Computed values

1. monoclinic Y₂SnTe₄ in Cm, monoclinic, at 1.5 GPa: PBEsol calculated smallest direct gap 0.441 eV
2. orthorhombic Li₂H₄O₂BrI in Pmm2, orthorhombic, +1% uniaxial strain along [001]: evGW@r2SCAN calculated smallest direct gap 7.153 eV
3. trigonal Sc₃In₂AlN₆ in P-3m1, trigonal: HISS calculated smallest direct gap 4.188 eV
4. In3GaAl2Sb6 in P-4m2: PBEsol calculated smallest direct gap 0.185 eV
5. tetragonal ordered Cs₀.₅Rb₀.₅CdP in P4mm, tetragonal: evGW0@PBEsol calculated smallest direct gap 1.161 eV
6. LaYTa2O8 in C2: HSE06 calculated smallest direct gap 5.853 eV
7. α-magnesium sulfate: r2SCANh calculated smallest direct gap 7.704 eV
8. orthorhombic HgP₂ in Pna2₁, orthorhombic, -0.75% uniaxial strain along [001]: MN15-L calculated smallest direct gap 1.886 eV